- β-Li3PO4 (space group Pmn21), Ca on Li's site, site 2a at 0 0.16 0, in the growth that favours it most: r2SCAN with HSE06 band edges E<sub>f</sub>(q = +1, E<sub>F</sub> = E<sub>VBM</sub>) -3.24 eV, E<sub>f</sub>(q = 0, E<sub>F</sub> = E<sub>VBM</sub>) 3.83 eV, E<sub>f</sub>(q = -1, E<sub>F</sub> = E<sub>VBM</sub>) 9.93 eV
- Ba<sub>3</sub>S<sub>4</sub>SnTe (space group No. 63), Nd-for-Ba substitution (Nd<sub>Ba</sub>), growth environment most conducive to this defect, lattice site 4c (0, 0.05, 0.25): r2SCAN+rVV10 with HSE06 band edges E<sub>f</sub>(q = +1, E<sub>F</sub> = E<sub>VBM</sub>) -0.26 eV, E<sub>f</sub>(q = 0, E<sub>F</sub> = E<sub>VBM</sub>) 1.53 eV, E<sub>f</sub>(q = -1, E<sub>F</sub> = E<sub>VBM</sub>) 3.08 eV
- β-indium(II) selenide, O-for-Se substitution (O<sub>Se</sub>), growth conditions most conducive to defect formation: r2SCAN+rVV10 with HSE06 band edges E<sub>f</sub>(q = 0, E<sub>F</sub> = E<sub>VBM</sub>) 0.86 eV, E<sub>f</sub>(q = -1, E<sub>F</sub> = E<sub>VBM</sub>) 2.69 eV
- ferroelectric lithium metatantalate (space group No. 161), N interstitial (N<sub>i</sub>), growth conditions most conducive to defect formation: r2SCAN with HSE06 band edges E<sub>f</sub>(q = -3, E<sub>F</sub> = E<sub>VBM</sub>) 16.82 eV